First-principles data

PET-OMat-S (machine-learned potential) predicts that a neutral vacancy on the iron sublattice in LaFeSi3 (I4mm, no. 107) (25-atom cell, μ_i = μ_i(pure element)) has a formation energy of 2.1 eV.

r2SCAN with HSE06 band edges predicts that a nitrogen atom occupying a phosphorus lattice site in SrGe2P2 (P42mc, no. 105) (in the growth regime where the defect forms most readily) has a defect formation energy E^f for a mid-gap Fermi level of 1.80 eV.

r2SCAN+U predicts that Np3CmO8 (P-1) has a theoretical band gap of 0.5 eV.

DFT (r2SCAN) gives the (110) face of LaMgZn2 (Fm-3m, no. 225) (top layer LaMgZn2, then LaMgZn2) an outward displacement of the outermost La atoms relative to the slab centre of 0.02 Å, an outward displacement of the outermost Mg atoms relative to the slab centre of -0.11 Å and an outward displacement of the outermost Zn atoms relative to the slab centre of 0.09 Å.

DFT (r2SCAN) gives Ni4S (P-421c, no. 114) an optical dielectric constant (real part, 633 nm) of 5.2 and an imaginary dielectric function ε_2(633 nm) of 19.

hybrid DFT (HSE06) gives H interstitial at the TiGe2(010)/Ge(001) interface (1.24×10¹⁴/cm²) (remark: another sort of site lies lower; an idealized interface; the same calculation in r2SCAN failed its lab check) a ΔSBH for electrons (doped − undoped) of 0.02 eV.

hybrid DFT (HSE06) gives Li2UGeTe4 (P2/m, no. 10) a theoretical direct band gap of 1.06 eV.

DFT (r2SCAN) gives NiAsTe (P21/c, no. 14) a density of states at the Fermi level with spin-orbit coupling of 0.57 per eV per atom.

B3LYP gives beta-caesium lead bromide (-1% axial strain in the [001] direction) a theoretical direct gap E_g,dir of 3.169 eV.

hybrid DFT (HSE06) predicts that TlSe-type In0.5Ga0.5Te has a theoretical direct band gap of 0.23 eV.

DFT (r2SCAN) predicts that Ba2Ru4Ge3As (Amm2, no. 38) has an intraband plasma frequency of 2.87 eV, an RMS Fermi velocity of 3.53 ×10⁵ m/s, an electrical resistivity times electron MFP of 22.4 ×10⁻¹⁶ Ω m², a smallest intraband plasma frequency of 2.45 eV, a maximum plasma frequency of 3.40 eV and a ρ_0λ along the best axis of 15.8 ×10⁻¹⁶ Ω m².

diffusion Monte Carlo on cohesion (with LDA's fixed nodes) gives brizziite (sodium metaantimonate) a DMC atomization energy per atom of 4.30 eV atom⁻¹.

HSE06 + spin-orbit coupling predicts that mobile electrons in HT-clinoenstatite magnesium metasilicate has a S (300 K, doping 1e+18 cm⁻³) of -387 μV K⁻¹, a S (300 K, doping 1e+19 cm⁻³) of -198 μV K⁻¹ and a S (300 K, doping 1e+20 cm⁻³) of -61 μV K⁻¹.

PBEsol+DMFT gives an aluminum atom occupying a manganese lattice site in HMnNiO3 (Cmc21, no. 36) (1 out of 4) a largest screened d-shell local moment in the paramagnetic phase of 3.920 Bohr magnetons and a largest instantaneous d-shell moment m_inst of 3.999 Bohr magnetons.

r2SCAN+rVV10 gives Li2CaBr4 (C2/m, no. 12) a vibrational free energy F_vib at T = 50 K of 28 meV atom⁻¹, a vibrational free energy F_vib at T = 100 K of 22 meV atom⁻¹, a vibrational free energy F_vib at T = 200 K of -3 meV atom⁻¹, a vibrational free energy F_vib at T = 298 K of -38 meV atom⁻¹, a vibrational free energy F_vib at T = 600 K of -189 meV atom⁻¹ and a vibrational free energy F_vib at T = 1000 K of -449 meV atom⁻¹.

WC predicts that Na2Ge4O9 (Pca21, no. 29) (remark: doubtful: it includes the strain energy of another functional's geometry) has a formation energy from the elements of -1.6 eV atom⁻¹.

r2SCAN+U gives Ba2BiFeO6 (Fm-3m, no. 225) (remark: without LO-TO splitting) a highest Γ-point phonon frequency of 619 cm^-1.

r2SCAN + spin-orbit coupling gives mobile electrons in Ag5SbS4 (Cmc21, no. 36) (remark: The undoped crystal's own electrons and holes change the coefficient by 10 μV/K or more up to 10¹⁸ per cm³ at 900 K, and the second set's often at heavier doping and lower temperature too. Those values hang on the gap, and on giving electrons and holes the same relaxation time. r2SCAN usually makes a gap too narrow. HSE06 gives these bands a gap of 1.54 eV) a peak τ-scaled power factor σS²/τ at 300 K under the constraint abs(S) ≥ 100 μV K⁻¹ of 2.3 ×10¹⁰ W/(m K² s), a peak τ-scaled power factor σS²/τ at 600 K under the constraint abs(S) ≥ 100 μV K⁻¹ of 11 ×10¹⁰ W/(m K² s) and a peak τ-scaled power factor σS²/τ at 900 K under the constraint abs(S) ≥ 100 μV K⁻¹ of 24 ×10¹⁰ W/(m K² s).

DFT-PBEsol predicts that ordered Cs0.5Rb0.5ZnP (P-3m1, no. 164) has a theoretical band gap of 0.5 eV.

DFT (r2SCAN) predicts that a neutral Zr vacancy in Zr8C5N3 (R-3m) (site 6c at 0 0 0.25, Zr-rich) has a formation energy of 5.8 eV.

r2SCAN + spin-orbit coupling predicts that mobile electrons in NaCa4(BO3)3 (Ama2, no. 40) has a S (900 K, doping 1e+18 cm⁻³) of -567 μV K⁻¹, a S (900 K, doping 1e+19 cm⁻³) of -370 μV K⁻¹ and a S (900 K, doping 1e+20 cm⁻³) of -183 μV K⁻¹.

r2SCAN+rVV10 predicts that chalcopyrite silver indium ditelluride has an elastic constant C11 of 55.6 GPa, an elastic constant C12 of 38.8 GPa, an elastic constant C13 of 39.4 GPa, an elastic constant C33 of 54.8 GPa, an elastic constant C44 of 19.3 GPa and an elastic constant C66 of 19.4 GPa.

DFT (r2SCAN) predicts that RbTl2TaF8 (P2/m, no. 10) has a ΔE_hull of 87 meV atom⁻¹, a cohesive energy of 4.57 eV atom⁻¹, a density of 5.35 g/cm3 and a SOC-corrected formation energy of -2.882 eV atom⁻¹.

SCAN predicts that HfW2VO8 (C222) (remark: doubtful: a missing or small moment may come from starting with too little spin, or none) has an average DOS within approximately ±0.4 eV of the Fermi level of 0.262 states/eV per atom.

hybrid DFT (HSE06) predicts that Rb2PbO3 (Pnma, no. 62) has a theoretical band gap of 2.7 eV.

DFT (r2SCAN) predicts that SrRh (P63/mmc, no. 194) has an average Bader charge of Sr of 1.29 e and an average Bader charge of Rh of -1.29 e.

DFT (r2SCAN) predicts that Pd2PbBi (Cmc21) has an intraband plasma frequency of 3.86 eV, an RMS Fermi velocity of 5.75 ×10⁵ m/s, an electrical resistivity times electron MFP of 20.8 ×10⁻¹⁶ Ω m², a smallest intraband plasma frequency of 3.48 eV, a maximum plasma frequency of 4.15 eV and a ρ_0λ along the best axis of 18.9 ×10⁻¹⁶ Ω m².

r2SCAN+U+rVV10 shifted to the HSE06 gap gives Rb2Fe2Cl7 (C2/m, no. 12) a theoretical absorption threshold measured from the band-gap energy of 0.00 eV.

hybrid DFT (HSE06) predicts that BaYO(BO3) (Amm2) has a cell volume per atom of 14 Å³/atom.

DFT (r2SCAN) gives HfZrPd (P4/mmm, no. 123) an average Bader charge of Pd of -1.52 e.

r2SCAN+U gives MnGaMoO6 (P42nm, no. 102) a square root of the per-axis mean-square displacement (MSD) of Mn at 0 K of 0.034 Å, a square root of the per-axis mean-square displacement (MSD) of Ga at 0 K of 0.036 Å, a square root of the per-axis mean-square displacement (MSD) of Mo at 0 K of 0.030 Å and a square root of the per-axis mean-square displacement (MSD) of O at 0 K of 0.051 Å.

r2SCAN with HSE06 band edges gives N on O's site in β-K2CO3 (C2/c) (site 8f at 0.17 0.4 0.69) an acceptor ionization energy (−/0) of 3.41 eV and a charge-state transition level (−/0) under the CBM of 2.38 eV.